Pt2AuS4 [P2/m] by r2SCAN -> volume per atom 19.3 Å³ per atom
tetragonal cobalt nickel germanide (CoNi3Ge2) [P4mm, tetragonal] by PET-OMat-S (machine-learned potential) -> volume per atom 12.3 Å³ per atom
monoclinic BrFI2 [C2/m, monoclinic] by r²SCAN+D3(BJ) -> volume per atom 33.9 Å³ per atom
trigonal magnesium cadmium zinc oxide (Mg7CdZn4O12) [P3m1, trigonal] by r²SCANh -> volume per atom 9.7 Å³ per atom
orthorhombic Ir2Rh4Al3Ga3 intermetallic [Pmmm, orthorhombic], uniaxial strain ε = +1.6% along [100] by HSE12 -> volume per atom 13.4 Å³ per atom
tetragonal Hf2NbRu2Cu intermetallic [P4mm, tetragonal] by r2SCAN -> volume per atom 16.3 Å³ per atom
hexagonal scandium aluminum nitride (Sc2AlN3) [P6_3/mmc, hexagonal] by r2SCAN -> volume per atom 12.3 Å³ per atom
cubic bismuth nickel selenide (BiNiSe) [P2_13, cubic] by r²SCAN+rVV10 -> volume per atom 19.7 Å³ per atom
monoclinic Ag5As2CuS8 [C2, monoclinic], at 2 GPa by r2SCAN -> volume per atom 21.1 Å³ per atom
hexagonal lanthanum cobalt aluminum germanide (La3CoAl3Ge2) [P-62m, hexagonal] by r2SCAN -> volume per atom 22.2 Å³ per atom
ZrTi3S8 [R-3m] by HSE06 -> volume per atom 20.7 Å³ per atom
tetragonal TaNbZn2 intermetallic [P4/mmm, tetragonal] by r2SCAN -> volume per atom 15.8 Å³ per atom
cubic MgZrIrCo intermetallic [F-43m, cubic], (110)-plane biaxial strain: +3% by HSE06 -> volume per atom 16.0 Å³ per atom
monoclinic iron oxide (Fe5O7) [Cm, monoclinic] by r²SCAN+U -> volume per atom 9.8 Å³ per atom
BaIr2GeAs [I4mm] by r2SCAN -> volume per atom 21.7 Å³ per atom
rhombohedral Cr2GeNiO6 [R3, rhombohedral] by r2SCAN -> volume per atom 9.5 Å³ per atom